ScHf2Te4 (space group C2/m) / r2SCAN+rVV10 / mean Bader effective charge QB of Sc: 1.55 e / mean Bader effective charge QB of Hf: 1.51 e / mean Bader effective charge QB of Te: -1.14 e
CuHg2AlSe4 (space group I-4) / r2SCAN+rVV10 / mean Bader effective charge QB of Cu: 0.43 e / mean Bader effective charge QB of Hg: 0.43 e / mean Bader effective charge QB of Al: 2.20 e / mean Bader effective charge QB of Se: -0.87 e
Ti2VFe3 (space group P4/mmm) / r2SCAN / mean Bader effective charge QB of Ti: 1.21 e / mean Bader effective charge QB of V: 0.80 e / mean Bader effective charge QB of Fe: -1.07 e
Sr2Rh2ZnIn (space group Ibam) / r2SCAN / mean Bader effective charge QB of Sr: 1.27 e / mean Bader effective charge QB of Rh: -1.44 e / mean Bader effective charge QB of Zn: 0.11 e / mean Bader effective charge QB of In: 0.25 e
BaPdO2 (space group P4/mmm) / r2SCAN / mean Bader effective charge QB of Ba: 1.54 e / mean Bader effective charge QB of Pd: 0.77 e / mean Bader effective charge QB of O: -1.15 e
Zr6Sb2P (space group P-62m) / r2SCAN / mean Bader effective charge QB of Zr: 0.97 e / mean Bader effective charge QB of Sb: -1.82 e / mean Bader effective charge QB of P: -2.17 e
MgHf2Zn2 (space group P4/mbm) / r2SCAN / mean Bader effective charge QB of Mg: 1.48 e / mean Bader effective charge QB of Hf: 0.99 e / mean Bader effective charge QB of Zn: -1.73 e
C7H8O5 (space group C2/c) / r2SCAN+rVV10 / mean Bader effective charge QB of C: 0.73 e / mean Bader effective charge QB of H: 0.11 e / mean Bader effective charge QB of O: -1.19 e
Li2TlLaO4 (space group I-42m) / r2SCAN / mean Bader effective charge QB of Li: 0.89 e / mean Bader effective charge QB of Tl: 1.43 e / mean Bader effective charge QB of La: 2.10 e / mean Bader effective charge QB of O: -1.33 e
GeB2O5 (space group P1) / r2SCAN+rVV10 / mean Bader effective charge QB of Ge: 2.53 e / mean Bader effective charge QB of B: 2.43 e / mean Bader effective charge QB of O: -1.48 e
Sr2PbV2O8 (space group R3m) / r2SCAN / mean Bader effective charge QB of Sr: 1.68 e / mean Bader effective charge QB of Pb: 1.49 e / mean Bader effective charge QB of V: 2.23 e / mean Bader effective charge QB of O: -1.16 e
Ce8CN3Cl4 (space group R-3m) / r2SCAN / mean Bader effective charge QB of Ce: 1.38 e / mean Bader effective charge QB of C: -2.04 e / mean Bader effective charge QB of N: -1.83 e / mean Bader effective charge QB of Cl: -0.88 e